DFT results

compound	space group	case	functional	calculated band gap [eV]	expt.
Tl2BiInBr6	#146	-	hybrid DFT (HSE06)	2.53	-
BaMgIn3	#119	biaxial ε_∥ = +0.5%, (001) plane	DFT (PBEsol)	0.00	-
MnCr2Se4	#12	-	hybrid DFT (HSE06)	1.30	-
CuHgUI6	#5	-	hybrid DFT (HSE06)	0.27	-
Cd4GeS6	#9	-	hybrid DFT (HSE06)	2.45	band gap = 2.49 eV (single crystal, direct, photocurrent quantum yield spectra)
C12H6N2O2S2	P21/c	at 6 GPa	TASK	1.03	-
LaGeN2	#15	-	hybrid DFT (HSE06)	2.15	-
RuRh2In4	I4/mmm	-	DFT (r2SCAN)	0.00	-
Ba2InAsTe5	Cmc21	-	hybrid DFT (HSE06)	1.34	-
CsFeAlH6	#12	non-spin-polarized	r2SCAN+rVV10	2.06	-
Sc2MnZrO6	#146	in the Sc2MnTiO6 lattice	DFT (PBEsol)	1.32	-
C7H13ClOPdS	#2	-	hybrid DFT (HSE06)	3.36	-
Sr8Pt7TiTe8O48	#149	-	G0W0 with spin-orbit coupling	4.47	-
Ba2SnGe	Amm2	-	DFT (LDA)	0.00	-
TaMo2	#63	-	HISS	0.00	-
MgZnS2	Pmn21	-	DFT (r2SCAN)	3.32	-